r²SCAN shifted to the HSE06 gap gives NaBaUN3 in C2/c, no. 15 a static refractive index n(0) of 2.46, an ε_inf of 6.05, an index of refraction at 589 nm of 2.72, a long-wavelength birefringence of 0.401, a Δn at 589 nm of 0.507 and a direct absorption edge (α = 1 μm⁻¹) of 2.41 eV.

r²SCAN+rVV10 shifted to the HSE06 gap predicts that C11H12O2 in P-1, no. 2 has a static refractive index n(0) of 1.76, an ε_inf of 3.09, an index of refraction at 589 nm of 1.80, a long-wavelength birefringence of 0.326, a Δn at 589 nm of 0.375 and a constringence of 22.

r²SCAN+rVV10 shifted to the HSE06 gap gives PtSnS4 in P2/m, no. 10 a static refractive index n(0) of 3.06, an ε_inf of 9.39, an index of refraction at 589 nm of 3.61, a long-wavelength birefringence of 0.337, a Δn at 589 nm of 0.436 and a direct absorption edge (α = 1 μm⁻¹) of 2.21 eV.

r²SCAN shifted to the HSE06 gap predicts that Al2O3 (aluminum oxide) in Pbca, no. 61 has a static refractive index n(0) of 1.72, an ε_inf of 2.97, an index of refraction at 589 nm of 1.74, a long-wavelength birefringence of 0.002, a Δn at 589 nm of 0.002 and a constringence of 90. In the lab, Al2O3 (phase not stated) shows a refractive index of 1.76 (mean index), an electronic permittivity of 3.1 (from n squared) and a size of the birefringence of 0.008.

r²SCAN shifted to the HSE06 gap gives Ca(AsF6)2 (calcium hexafluoroarsenate) in I-42d, no. 122 a static refractive index n(0) of 1.36, an ε_inf of 1.85, an index of refraction at 589 nm of 1.37, a long-wavelength birefringence of 0.010, a Δn at 589 nm of 0.010 and a constringence of 100.

r²SCAN+U shifted to the HSE06 gap predicts that tetragonal LiMnO2 in I41/amd has a static refractive index n(0) of 2.04, an ε_inf of 4.15, an index of refraction at 589 nm of 2.10, a long-wavelength birefringence of 0.303, a Δn at 589 nm of 0.336 and a constringence of 23.

r²SCAN+rVV10 shifted to the HSE06 gap gives Sr3Te2Se in Immm, no. 71 a static refractive index n(0) of 2.28, an ε_inf of 5.22, an index of refraction at 589 nm of 2.43, a long-wavelength birefringence of 0.004, a Δn at 589 nm of 0.005 and a direct absorption edge (α = 1 μm⁻¹) of 3.21 eV.

r²SCAN shifted to the HSE06 gap predicts that Lu3Y5O12 in P1, no. 1 has a static refractive index n(0) of 1.90, an ε_inf of 3.61, an index of refraction at 589 nm of 1.93, a long-wavelength birefringence of 0.001, a Δn at 589 nm of 0.002 and a constringence of 46.

r²SCAN shifted to the HSE06 gap gives Cs2H2SiP4O14 in P-1, no. 2 a static refractive index n(0) of 1.55, an ε_inf of 2.39, an index of refraction at 589 nm of 1.56, a long-wavelength birefringence of 0.024, a Δn at 589 nm of 0.025 and a constringence of 85.

r²SCAN shifted to the HSE06 gap gives Na4Ga3Ge3O12I in P-43n, no. 218 a static refractive index n(0) of 1.62, an ε_inf of 2.62, an index of refraction at 589 nm of 1.64, a constringence of 36, a direct absorption edge (α = 1 μm⁻¹) of 4.31 eV and a calculated blueshift of the absorption onset from the bandgap of 0.04 eV.

r²SCAN+rVV10 shifted to the HSE06 gap gives Rb2RuBr4F2 in C2/m, no. 12 a static refractive index n(0) of 1.87, an ε_inf of 3.48, an index of refraction at 589 nm of 1.94, a long-wavelength birefringence of 0.223, a Δn at 589 nm of 0.286 and a direct absorption edge (α = 1 μm⁻¹) of 3.21 eV.

r²SCAN+rVV10 shifted to the HSE06 gap gives Ba2Ca2SbAsO in I4mm, no. 107 a static refractive index n(0) of 2.78, an ε_inf of 7.75, an index of refraction at 589 nm of 3.02, a long-wavelength birefringence of 0.207, a Δn at 589 nm of 0.050 and a direct absorption edge (α = 1 μm⁻¹) of 1.00 eV.